Calculated properties

| Compound | Symmetry | Theory | Result |
|---|---|---|---|
| cubic CSn<sub>7</sub> | P-43m | r2SCAN | unit cell volume 237.8 Å³; number of formula units Z 1; volume per atom 29.73 Å³ |
| trigonal Br<sub>6</sub>Cs<sub>2</sub>HfV | P-3m1 | PET-OMat-S (machine-learned potential) | unit-cell volume (Z = 1) 335.3 Å³; volume per atom 33.53 Å³ |
| tetragonal VW | P4/nmm | LDA | unit cell volume 55.94 Å³; number of formula units Z 2 |
| trigonal BiF<sub>6</sub>NaPb | P3 | r2SCAN | unit-cell volume 127.1 Å³; number of formula units Z 1 |
| BaNiO2 | Cmcm, no. 63 | r2SCAN | unit cell volume 250.9 Å³; number of atoms in the cell 16 |
| CsTiBO4 | F-43m | r2SCAN | unit cell volume 440.2 Å³; number of formula units Z 4; volume per atom 15.72 Å³ |
| orthorhombic AuBNb | Cmcm | r2SCAN | cell volume (12 atoms) 161.4 Å³; volume per atom 13.45 Å³ |
| tetragonal BaF<sub>5</sub>IPb<sub>2</sub> | P4/nmm | PBEsol | cell volume 354.9 Å³; number of formula units Z 2 |
| orthorhombic CSi<sub>7</sub> | Pmm2 | PET-OMat-S (machine-learned potential) | volume of the unit cell (8 atoms) 139.6 Å³ |
| Zn2PbGeAs4 | C2 | PBEsol | cell volume V (16 atoms) 389.3 Å³ |
| tetragonal O<sub>5</sub>TaV | I4mm | PBE | unit cell volume (Z = 2) 243.2 Å³ |
| orthorhombic Au<sub>2</sub>Ga<sub>3</sub>InTi<sub>2</sub> | Fmmm | r2SCAN | unit cell volume 536.4 Å³; number of atoms in the cell 32 |